First-principles data

DFT-r2SCAN predicts that TiHfPb2O6 in I4mm has a ρ_calc of 9.15 g/cm3 and a crystal binding energy relative to isolated atoms of 6.01 eV/atom.

DFT-r2SCAN gives Al2Au2InP5 in C222_1 a ρ_calc of 5.509 g/cm3, a mean nearest-neighbor separation of 2.385 angstrom, a cell length a of 5.491 angstrom, a b lattice parameter of 28.73 angstrom, a cell parameter along the c axis of 5.484 angstrom and a mean Au-site bond distance (CN = 4) of 2.418 angstrom.

DFT-r2SCAN predicts that CuPdSrAs2 in I-4m2 has a ρ_calc of 7.00 g/cm3.

DFT-r2SCAN predicts that Be2MgP2 in P-3m1 has a ρ_calc of 2.43 g/cm3, a formation energy with respect to competing phases of -81 meV per atom and a crystal binding energy relative to isolated atoms of 3.80 eV/atom.

r2SCAN+U gives Mo3Cr2LiO12 in P-1 a ρ_calc of 3.99 g/cm3 and a formation energy with respect to competing phases of 52 meV per atom.

r2SCAN+rVV10 gives amorphous 68.7ZnO–17.5In2O3–10.8SnO2–3Ga2O3 (mol%) (remark: a learned potential made the glass) a volumetric mass density of 6.172 g/cm3, a modulus of elasticity of 104.797 GPa, an average cation CN of 4.751, an average bond length of 2.053 angstrom and a formation energy per atom of -1.665 eV/atom.

DFT-r2SCAN predicts that Ga4PdCr6 in P4/mmm has a ρ_calc of 7.22 g/cm3, a formation energy with respect to competing phases of 50 meV per atom, a crystal binding energy relative to isolated atoms of 3.45 eV/atom and an electronic density of states at the Fermi level N(E_F) of 0.42 per eV per atom.

a learned potential gives amorphous Si67Al33 oxynitride with 32% N a volumetric mass density of 2.706 g/cm3, an atom density of 80.875 atoms/nm³ and an average cation coordination of 4.084.

r2SCAN+rVV10 predicts that cubic Laves phase Os2Pr has a ρ_calc of 15.33 g/cm3, a formation energy with respect to competing phases of 33 meV per atom and an electronic density of states at the Fermi level N(E_F) of 1.12 per eV per atom.

r2SCAN+rVV10 gives Bi4Tl3Pd3 in I-43d a ρ_calc of 11.73 g/cm3, a crystal binding energy relative to isolated atoms of 3.13 eV/atom and an electronic density of states at the Fermi level N(E_F) of 0.391 per eV per atom.

r2SCAN+rVV10 gives amorphous La54Hf46 oxynitride with 15% N (remark: a learned potential made the glass) a density d of 7.68 g/cm3.

DFT-r2SCAN gives TaBa2O4 in I4/mmm a ρ_calc of 7.70 g/cm3, a crystal binding energy relative to isolated atoms of 6.39 eV/atom and an electronic density of states at the Fermi level N(E_F) of 0.29 per eV per atom.